N4 Y1 Zr3 in Pm-3m, cubic | anisotropic Eliashberg theory in r2SCAN | anisotropic Migdal–Eliashberg critical temperature T_c (r²SCAN, SOC-corrected where applicable): 9.3 K